{"formula": "Y3AlSc2N6", "sg": "No. 10", "xc": "DFT-LDA", "cell volume V [Å³]": 144.1, "number of formula units Z": 1}
{"formula": "SnCdCuAgS4", "sg": "No. 82", "xc": "r²SCAN+rVV10", "cell volume V (Z = 2) [Å³]": 359.2, "volume per atom [Å³]": 22.45}
{"formula": "Rb2MoO4", "sg": "C2/m", "xc": "r²SCAN+rVV10", "cell volume V [Å³]": 548.0, "number of formula units Z": 4}
{"formula": "SiGe", "sg": "No. 40", "xc": "Tersoff (force field)", "cell volume V [Å³]": 340.4, "number of formula units Z": 8}
{"formula": "NaYMgCl6", "sg": "R3", "xc": "r²SCAN+rVV10", "cell volume V (hexagonal axes, Z = 3) [Å³]": 694.2, "volume per atom [Å³]": 25.71}
{"formula": "Ti2SiGeO8", "sg": "No. 44", "xc": "GGA-PBEsol", "cell volume V [Å³]": 227.9, "number of formula units Z": 2}
{"formula": "C14 Laves phase KNa2", "xc": "rev-vdW-DF2", "cell volume V [Å³]": 573.8, "number of atoms in the cell": 12}
{"formula": "W", "xc": "r2SCAN meta-GGA", "cell volume V [Å³]": 31.81, "number of atoms in the cell": 2}